Simulation summary

NiVO₃ in Pnma by r²SCAN+rVV10 => mass density 5.33 g cm⁻³, cohesive energy 5.77 eV atom⁻¹
TlZnMoO₄(OH) in P3₁ by r²SCAN+rVV10 => mass density 5.29 g cm⁻³, energy above the convex hull of competing phases 41 meV per atom, cohesive energy 4.62 eV atom⁻¹
HgO in P4₂/ncm by r²SCAN+rVV10 => mass density 10.06 g cm⁻³, cohesive energy 2.19 eV atom⁻¹; vs measured: HgO (Pnma): density 11.14 g/cm³ (298 K); HgO (rhombic, Pnma): cohesive energy 2.0619 eV per atom (0 K)
antifluorite Rb₂Se in Fm3̄m by r²SCAN+rVV10 => mass density 3.27 g cm⁻³, energy above the convex hull of competing phases -161 meV per atom, cohesive energy 2.72 eV atom⁻¹; vs measured: density 3.22 g/cm³, cohesive energy 2.78 eV per atom (heats of formation)
MgMn₂As₂ in P3̄m1 by r²SCAN+rVV10 => mass density 4.90 g cm⁻³, energy above the convex hull of competing phases -11 meV per atom, cohesive energy 3.52 eV atom⁻¹
MnPtF₆ in R3̄ by r²SCAN+rVV10 => mass density 5.98 g cm⁻³, energy above the convex hull of competing phases -4 meV per atom, cohesive energy 3.98 eV atom⁻¹; vs measured: density 5.64 g/cm³ (LiSbF6 type, powder)
ZrFeSi in Pnma by DFT-r2SCAN => mass density 6.29 g cm⁻³, energy above the convex hull of competing phases -41 meV per atom, cohesive energy 5.71 eV atom⁻¹, DOS(EF) 0.251 per eV per atom
BeAl₂Se₄ in I4̄ by r²SCAN+rVV10 => mass density 4.07 g cm⁻³, energy above the convex hull of competing phases -9 meV per atom, cohesive energy 4.16 eV atom⁻¹
K2MnF5 in P-1 by r²SCAN+U+rVV10 => mass density 3.05 g cm⁻³, energy above the convex hull of competing phases 14 meV per atom; vs measured: K2MnF5 (phase not stated): density 2.985 g/cm³ (298 K)
Zr4Cu7Al4 in P-43m by DFT-r2SCAN => mass density 6.54 g cm⁻³, cohesive energy 4.68 eV atom⁻¹, DOS(EF) 0.344 per eV per atom
BaH(BH4) in F-43m by r²SCAN+rVV10 => mass density 3.14 g cm⁻³, cohesive energy 3.38 eV atom⁻¹
LuCo3Ge2 in P6/mmm by DFT-PBE => mass density 9.58 g cm⁻³, energy above the convex hull of competing phases 15 meV per atom, cohesive energy 4.89 eV atom⁻¹, DOS(EF) 0.44 per eV per atom
barite-type EuSO₄ by DFT-r2SCAN => mass density 5.36 g cm⁻³, energy above the convex hull of competing phases -60 meV per atom, cohesive energy 5.08 eV atom⁻¹; vs measured: density 5.38 g/cm³ (BaSO4 type, X-ray diffraction)
NaBaAs in P-62m by DFT-r2SCAN => mass density 4.29 g cm⁻³, energy above the convex hull of competing phases -85 meV per atom, cohesive energy 3.07 eV atom⁻¹
Mg₅Tl in Cm, spin-restricted by DFT-r2SCAN => mass density 3.87 g cm⁻³, cohesive energy 1.77 eV atom⁻¹, DOS(EF) 0.37 per eV per atom
D022 NbPd₃ by r²SCAN+rVV10 => mass density 11.33 g cm⁻³, energy above the convex hull of competing phases -44 meV per atom, cohesive energy 5.47 eV atom⁻¹, DOS(EF) 0.45 per eV per atom